Calculations on ErUC2 [R-3m] with r2SCAN meta-GGA yield a shear modulus of 84 GPa and a Young's modulus of 213 GPa.
Calculations on ScTi2N3 [Immm] with r2SCAN meta-GGA yield a density of states within about 0.2 eV of the Fermi level of 0.347 states/eV per atom, a Drude plasma energy (mean over directions) of 6.063 eV and a resistivity times mean free path, ρλ (mean over directions) of 8.883 10⁻¹⁶ Ω m².
Calculations on Al<sub>4</sub>RhNi<sub>3</sub> [P4/mmm] with r2SCAN meta-GGA yield a mean Bader basin volume (Ni) of 17.7 Å³, a mean Bader basin volume (Rh) of 21.4 Å³ and a mean Bader basin volume (Al) of 5.6 Å³.
Calculations on sulfur at the oxygen position in a-Si<sub>40</sub>N<sub>40</sub>O<sub>20</sub> (averaged over sites) with HSE06 hybrid DFT (remark: this method failed its lab check in oxides; a learned potential made the glass; only 2 of 6 sites gave a value) yield an effective correlation energy U (charge +1) of 0.45 eV and an effective correlation energy U (charge 0) of 4.52 eV.
With GW (G₀W₀@r²SCAN), we obtain for Sc<sub>2</sub>Se<sub>2</sub>S [C2/m] a calculated band gap of 2.06 eV.
Calculations on Er<sub>2</sub>PmCs<sub>3</sub>S<sub>6</sub> [C2/m] with r²SCAN+rVV10 yield a volume of 28.8 Å³ per atom.
Calculations on Mo<sub>2</sub>Ta<sub>5</sub> [C2/m] with r2SCAN meta-GGA yield a plasma frequency of 6.03 eV, a rms Fermi velocity of 5.49 ×10⁵ m/s, a resistivity times mean free path of 7.81 ×10⁻¹⁶ Ω m², a lowest plasma frequency of 4.60 eV, a highest plasma frequency of 7.32 eV and a resistivity times mean free path along best axis of 5.16 ×10⁻¹⁶ Ω m².
With r²SCAN+rVV10, we obtain for Al<sub>2</sub>CaBa<sub>2</sub>P<sub>4</sub> [C2/m] (at T = 600 K) a median free path (heat carriers) of 13 nm, a median speed (heat carriers) of 2.5 km/s and a median lifetime (heat carriers) of 5.8 ps.
Calculations on Cu2Al [I4/mmm] with r2SCAN meta-GGA yield a width of hyperbolic range of 0.00 eV and a mean interband ε2 from 800 to 2500 nm of 27.
Calculations on MnK<sub>2</sub>GeCl<sub>6</sub> [P-1] with r²SCAN+U+rVV10 yield an electron effective mass of 0.82 electron masses.
With anisotropic Eliashberg theory in r²SCAN, we obtain for Al<sub>4</sub>InNi<sub>5</sub> [P4/mmm] a superconducting temperature by anisotropic Eliashberg theory in r2SCAN, with any correction for spin-orbit coupling of 0.0 K.
Calculations on TaMo<sub>2</sub>VSe<sub>8</sub> [P3m1] with r²SCAN+rVV10 yield a lattice constant a of 3.357 Å, a lattice constant c of 26.01 Å, a density of 6.907 g/cm³, a mean distance to the nearest neighbour of 2.540 Å, a shortest distance from Mo to its first shell of neighbours of 2.541 Å and a longest distance from Mo to its first shell of neighbours of 2.541 Å.
With r²SCAN + SOC, we obtain for free holes in RuBa<sub>2</sub>H<sub>6</sub> [Fm-3m] (remark: The holes are so heavy that they may hop rather than move in bands, which the calculation assumes) a Seebeck coefficient at 600 K (doping 1e+18 per cm³) of 849 μV/K, a Seebeck coefficient at 600 K (doping 1e+19 per cm³) of 651 μV/K, a Seebeck coefficient at 600 K (doping 1e+20 per cm³) of 453 μV/K and a Seebeck coefficient at 600 K (doping 1e+21 per cm³) of 261 μV/K.
Calculations on the GaAs(110)/CuBr(110) interface with r²SCAN+rVV10 yield a work of separation of 0.91 J/m², a shortest distance across of 2.29 Å and an interface dipole of -0.14 eV.
Calculations on free holes in NaRbO [P4/nmm] with r²SCAN + SOC yield a Seebeck coefficient at 300 K (doping 1e+18 per cm³) of 728 μV/K, a Seebeck coefficient at 300 K (doping 1e+19 per cm³) of 531 μV/K, a Seebeck coefficient at 300 K (doping 1e+20 per cm³) of 338 μV/K and a Seebeck coefficient at 300 K (doping 1e+21 per cm³) of 173 μV/K.
Calculations on NiMnScGe<sub>2</sub> [I-4m2] with r2SCAN meta-GGA yield a bulk modulus of 115 GPa.
With HSE06 hybrid DFT, we obtain for O migration by the vacancy mechanism in MgO (rock-salt, charge +2) (remark: not checked against measurements) a migration barrier (one hop, over the shortest distance, 2.97 Å) of 2.14 eV.
Calculations on Au<sub>2</sub>SrF<sub>8</sub> [Pnnm] with r2SCAN meta-GGA yield a hole mass (along c) of 7.8 m_e, a hole mass (along b) of 12 m_e and a hole mass (along a) of 41 m_e.
Calculations on aluminum at the magnesium position in InMg<sub>2</sub>AgTe<sub>4</sub> [I-42m] with r²SCAN+rVV10 with HSE06 band edges (remark: further charges may be stable) yield a unpaired electrons (charge +1) of 0.00 and a unpaired electrons (charge 0) of 1.
With r2SCAN meta-GGA, we obtain for a FeBi<sub>2</sub>O<sub>6</sub>(103) slab [P4<sub>2</sub>/mnm] (outermost layer O, subsurface 2 O, Bi<sub>2</sub>Fe, 2 O, O and O) a tensile surface stress averaged over directions of 1.4 N/m.
Calculations on CoSr<sub>3</sub>ON<sub>2</sub> [P4/mmm] (at T = 600 K) with r2SCAN meta-GGA yield a cubic forces at classical thermal displacements percent of harmonic of 28, a four phonon percent of heat carrying phonons scattering of 19 and a tunnelling percent of conductivity of 12.
Calculations on a Ni<sub>7</sub>CoSi<sub>8</sub>(20-1) slab [P-1] (spin polarisation off) with DFT (PBEsol) yield a work function of 4.99 eV.
With SG4, we obtain for Pb<sub>2</sub>CN<sub>2</sub>BrCl [Cm] a hole mass (harmonic mean over directions) of 0.621 m_e, a highest zone-centre vibration of the computed cell of 1987 cm⁻¹ and an energy of mixing from Pb2CN2Cl2 and Pb2CN2Br2 in the C2/m structure of 2.518 meV/atom.
With r2SCAN meta-GGA, we obtain for Li3AlSiO5 [Pna21] an electronic permittivity of 2.60, an ionic permittivity of 3.33, a refractive index of 1.61, a birefringence of 0.019, a reflectance below the gap of 0.055 and an electronic polarisability of 8.17 Å³ per formula unit.